Calculated properties

formula; symmetry; case; functional; result
Zn2GaSbO6; R3, no. 146; -; r2SCAN meta-GGA; "first-order pressure coefficient of the electronic gap 42.0 meV/GPa; theoretical change in band gap per unit volumetric strain -8.52 eV; theoretical logarithmic volume derivative of the minimum direct bandgap -8.53 eV; K 203 GPa"
Ba2CuAu6In; C2/m, no. 12; -; r2SCAN meta-GGA; "absorption cross section per unit volume of a small sphere in water from 400 to 700 nm 27 μm²/μm³; absorption cross section per unit volume of a small sphere in water from 700 to 1350 nm 6.0 μm²/μm³"
LiNdOSe; P4/nmm; -; r2SCAN meta-GGA; "electron effective mass for density of states calculations 0.56 mₑ; conduction-band effective DOS at room temperature 1.1e+19 cm^-3; energy difference between the first and second conduction bands 0.82 eV; hole effective mass m_h* 0.83 mₑ; m_h* (DOS) 3.2 mₑ; effective density of states in the valence band at room temperature 1.4e+20 cm^-3"
TaWSe3Te; P3m1; -; DFT-LDA; density of electronic states g(E) within roughly 0.2 eV on either side of the Fermi level 0.685 states/eV per atom
NaMoIn2F6; P4/mmm, no. 123; P4/mmm configuration, 67% heteroatomic pairs; MACE-MPA-0 (machine-learned potential); mean atomic volume 17.7 Å^3/atom
RbTlSe3; Cmc21; -; r²SCAN+rVV10; "principal component of the electric field gradient at the rubidium site 1.52 ×10²¹ V/m²; electric field gradient asymmetry η at the rubidium nucleus 0.41; magnitude of the Rb quadrupole coupling constant 4.92 MHz; highest zero-field quadrupole resonance frequency of the Rb nuclei 2.53 MHz; principal component of the electric field gradient at the thallium site -7.65 ×10²¹ V/m²; electric field gradient asymmetry η at the thallium nucleus 0.88"
Sc3Cu4Ga2; P-3m1, no. 164; -; r2SCAN meta-GGA; "CIELAB lightness L* 76; a* 2; CIELAB b* 5; metric chroma C*_ab 6"
Pd8AgAs2; C2/m, no. 12; -; r2SCAN meta-GGA; "principal component of the electric field gradient at the silver site 0.62 ×10²¹ V/m²; electric field gradient asymmetry η at the silver nucleus 0.08; principal component of the electric field gradient at the arsenic site 5.07 ×10²¹ V/m²; electric field gradient asymmetry η at the arsenic nucleus 0.98; magnitude of the As quadrupole coupling constant 38.1 MHz; highest zero-field quadrupole resonance frequency of the As nuclei 21.9 MHz"